- CaCoGe₂Mn (No. 119): r2SCAN absolute value of the nuclear quadrupole coupling constant of manganese 9.69 MHz, highest ν_NQR(Mn) 2.91 MHz, principal EFG component V_zz at the Co site -2.41 ×10²¹ V/m², (V_xx − V_yy)/V_zz at the Co site 0.00, absolute value of the nuclear quadrupole coupling constant of cobalt 24.4 MHz, highest ν_NQR(Co) 5.24 MHz
- Ba₂CaCuF₁₄Sb₂ (No. 15): r2SCAN+U absolute value of the nuclear quadrupole coupling constant of calcium 2.30 MHz, highest ν_NQR(Ca) 0.467 MHz, principal EFG component V_zz at the Cu site -16.7 ×10²¹ V/m², (V_xx − V_yy)/V_zz at the Cu site 0.11, absolute value of the nuclear quadrupole coupling constant of copper 88.9 MHz, highest ν_NQR(Cu) 44.5 MHz
- AsCrMn₂N (No. 121): r2SCAN absolute value of the nuclear quadrupole coupling constant of manganese 66.1 MHz, highest ν_NQR(Mn) 19.6 MHz, principal EFG component V_zz at the N site 0.00 ×10²¹ V/m²
- grossular (Al₂Ca₃O₁₂Si₃): r2SCAN absolute value of the nuclear quadrupole coupling constant of oxygen 4.41 MHz, highest ν_NQR(O) 1.29 MHz
- BaMg(CO3)2 (R-3c): r2SCAN absolute value of the nuclear quadrupole coupling constant of oxygen 7.57 MHz, highest ν_NQR(O) 2.00 MHz
- CrMnO₆Sc₂ (No. 14): r2SCAN+U absolute value of the nuclear quadrupole coupling constant of manganese 10.5 MHz, highest ν_NQR(Mn) 3.09 MHz, principal EFG component V_zz at the Sc site 5.18 ×10²¹ V/m², (V_xx − V_yy)/V_zz at the Sc site 0.63, absolute value of the nuclear quadrupole coupling constant of scandium 27.5 MHz, highest ν_NQR(Sc) 5.65 MHz
- Co₃Ge₂In₂ (No. 12): r2SCAN absolute value of the nuclear quadrupole coupling constant of germanium 85.4 MHz, highest ν_NQR(Ge) 14.0 MHz
- Ru2ZrSi (Cmcm): r2SCAN absolute value of the nuclear quadrupole coupling constant of zirconium 10.1 MHz, highest ν_NQR(Zr) 2.74 MHz, principal EFG component V_zz at the Si site 2.02 ×10²¹ V/m², (V_xx − V_yy)/V_zz at the Si site 0.59
- AlO₇SbSr₃ (No. 107): r2SCAN absolute value of the nuclear quadrupole coupling constant of antimony 188 MHz, highest ν_NQR(Sb) 56.3 MHz
- HfCuZn2 (Cmcm): r2SCAN absolute value of the nuclear quadrupole coupling constant of copper 18.1 MHz, highest ν_NQR(Cu) 9.30 MHz
- Cl₈CsInPu₂ (No. 10): r2SCAN+U absolute value of the nuclear quadrupole coupling constant of indium 77.9 MHz, highest ν_NQR(In) 11.9 MHz
- ordered Ba₀.₂₅Sr₀.₆₂₅Ca₀.₁₂₅ (No. 55): r2SCAN absolute value of the nuclear quadrupole coupling constant of calcium 0.635 MHz, highest ν_NQR(Ca) 0.132 MHz
- B₂CoTa₂ (No. 127): r2SCAN absolute value of the nuclear quadrupole coupling constant of cobalt 14.2 MHz, highest ν_NQR(Co) 3.05 MHz, principal EFG component V_zz at the B site -0.37 ×10²¹ V/m², (V_xx − V_yy)/V_zz at the B site 0.71, absolute value of the nuclear quadrupole coupling constant of boron 0.364 MHz, highest ν_NQR(B) 0.196 MHz
- Cs₂Ge₃O₉Zr (No. 176): r2SCAN absolute value of the nuclear quadrupole coupling constant of zirconium 12.6 MHz, highest ν_NQR(Zr) 3.77 MHz, principal EFG component V_zz at the Ge site -8.53 ×10²¹ V/m², (V_xx − V_yy)/V_zz at the Ge site 0.98, absolute value of the nuclear quadrupole coupling constant of germanium 40.4 MHz, highest ν_NQR(Ge) 6.18 MHz
- ordered Sr₀.₅Ca₀.₅ZnBi₂ (No. 107): r2SCAN+rVV10 absolute value of the nuclear quadrupole coupling constant of calcium 0.356 MHz, highest ν_NQR(Ca) 0.076 MHz, principal EFG component V_zz at the Zn site -1.48 ×10²¹ V/m², (V_xx − V_yy)/V_zz at the Zn site 0.12, absolute value of the nuclear quadrupole coupling constant of zinc 4.38 MHz, highest ν_NQR(Zn) 1.31 MHz
- GeP₂Ru₃Sc₃ (No. 189): r2SCAN absolute value of the nuclear quadrupole coupling constant of ruthenium 42.6 MHz, highest ν_NQR(Ru) 12.2 MHz, principal EFG component V_zz at the Ge site -3.77 ×10²¹ V/m², (V_xx − V_yy)/V_zz at the Ge site 0.00, absolute value of the nuclear quadrupole coupling constant of germanium 17.9 MHz, highest ν_NQR(Ge) 2.98 MHz